DFT results

At the r²SCAN level, NiPdAl2 (P4/mmm) shows an energy above the hull (EAH) of 27 meV per atom, an atomization energy per atom of 4.76 eV per atom, a density of states at the Fermi level of 0.34 per eV per atom, an unenhanced Sommerfeld coefficient γ of 3.24 mJ/(mol K²) and a density of 7.01 g cm⁻³. At the r²SCAN level, Pd₂Sc₃Si₄ (C2/m, monoclinic) shows an energy above the hull (EAH) of 45 meV per atom, an atomization energy per atom of 5.21 eV per atom, a density of states at the Fermi level of 0.34 per eV per atom, an unenhanced Sommerfeld coefficient γ of 7.20 mJ/(mol K²) and a density of 5.05 g cm⁻³. At the r2SCAN+rVV10 level, ZrAu₃Te₄ (P-43m, cubic) shows an energy above the hull (EAH) of 52 meV per atom, an atomization energy per atom of 3.81 eV per atom, a density of states at the Fermi level of 0.49 per eV per atom, an unenhanced Sommerfeld coefficient γ of 9.28 mJ/(mol K²), a density of 8.44 g cm⁻³ and a formation enthalpy with spin-orbit coupling of -0.388 eV per atom. According to r²SCAN, FeWNb₁₄ (Cmmm, orthorhombic) has an energy above the hull (EAH) of 31 meV per atom, an atomization energy per atom of 6.40 eV per atom, a density of states at the Fermi level of 1.12 per eV per atom, an unenhanced Sommerfeld coefficient γ of 42.2 mJ/(mol K²), a density of 9.15 g cm⁻³ and a formation enthalpy with spin-orbit coupling of 0.022 eV per atom. According to r²SCAN, PdCuSe₃ (P2₁/m, monoclinic) has an energy above the hull (EAH) of 88 meV per atom, an atomization energy per atom of 3.30 eV per atom, a density of states at the Fermi level of 0.38 per eV per atom, an unenhanced Sommerfeld coefficient γ of 4.50 mJ/(mol K²) and a density of 6.52 g cm⁻³. At the r²SCAN level, Al₅Ag₅Ba₂ (Pmmm, orthorhombic) shows an energy above the hull (EAH) of 61 meV per atom, an atomization energy per atom of 3.28 eV per atom, a density of states at the Fermi level of 0.41 per eV per atom, an unenhanced Sommerfeld coefficient γ of 11.5 mJ/(mol K²) and a density of 6.05 g cm⁻³. At the r²SCAN level, PtAu2Sn3 (R-3c) shows an energy above the hull (EAH) of 19 meV per atom, an atomization energy per atom of 3.99 eV per atom, a density of states at the Fermi level of 0.34 per eV per atom, an unenhanced Sommerfeld coefficient γ of 4.80 mJ/(mol K²), a density of 11.96 g cm⁻³ and a formation enthalpy with spin-orbit coupling of -0.268 eV per atom. According to r²SCAN, PtCoP (F-43m, cubic) has an energy above the hull (EAH) of 64 meV per atom, an atomization energy per atom of 5.01 eV per atom, a density of states at the Fermi level of 0.33 per eV per atom, an unenhanced Sommerfeld coefficient γ of 2.34 mJ/(mol K²), a density of 11.71 g cm⁻³ and a formation enthalpy with spin-orbit coupling of -0.395 eV per atom.